DFT (r2SCAN) predicts that La$_6$PdGe$_2$ (P$\bar{6}$2m) has an energy above hull (E$_{hull}$) of 47 meV/atom, a cohesive energy per atom of 4.60 eV per atom, a total DOS at the Fermi energy of 0.96 per eV per atom, an unrenormalised electronic heat capacity coefficient of 20.34 mJ/(mol K²) and a mass density of 6.82 g/cm^3.
DFT (r2SCAN) predicts that Ba$_3$PdAu (C2/m) has an energy above hull (E$_{hull}$) of 28 meV/atom, a cohesive energy per atom of 3.29 eV per atom, a total DOS at the Fermi energy of 0.64 per eV per atom, an unrenormalised electronic heat capacity coefficient of 7.55 mJ/(mol K²), a mass density of 6.56 g/cm^3 and a formation enthalpy with spin-orbit coupling of -0.557 eV per atom.
r²SCAN+rVV10 predicts that Sr$_6$AsS$_4$ (Cmcm) has an energy above hull (E$_{hull}$) of 47 meV/atom, a cohesive energy per atom of 4.53 eV per atom, a total DOS at the Fermi energy of 0.02 per eV per atom, an unrenormalised electronic heat capacity coefficient of 0.7 mJ/(mol K²) and a mass density of 3.75 g/cm^3.
DFT (r2SCAN) gives HfMnRh$_2$ (P4/mmm) an energy above hull (E$_{hull}$) of 0.0 meV/atom, a cohesive energy per atom of 5.95 eV per atom, a total DOS at the Fermi energy of 0.25 per eV per atom, an unrenormalised electronic heat capacity coefficient of 2.36 mJ/(mol K²), a mass density of 11.71 g/cm^3 and a formation enthalpy with spin-orbit coupling of -0.830 eV per atom.